- LuNbO4 (space group P2/c), interstitial O: r2SCAN with HSE06 band edges unpaired-spin count for q = +2 0.00, unpaired-spin count for q = +1 1, unpaired-spin count for q = 0 0.00, unpaired-spin count for q = -2 0.00
- tetragonal silicon(IV) sulfide, P incorporated on the Si sublattice (PSi): r2SCAN with HSE06 band edges unpaired-spin count for q = +1 0.00, unpaired-spin count for q = 0 1, unpaired-spin count for q = -1 0.00